Computed values

amorphous In77Sn18Zr5 oxide was studied in r2SCAN+rVV10 (remark: a learned potential made the glass), where its average Born effective charge of In equals 3.30 e, its average Born effective charge of O equals -2.17 e, its average Born effective charge of Sn equals 3.99 e and its average Born effective charge of Zr equals 4.88 e.
Within r2SCAN+rVV10, amorphous La88Ti12 oxide (remark: a learned potential made the glass) is found to have an average Born effective charge of La of 4.11 e, an average Born effective charge of O of -2.62 e and an average Born effective charge of Ti of 3.91 e.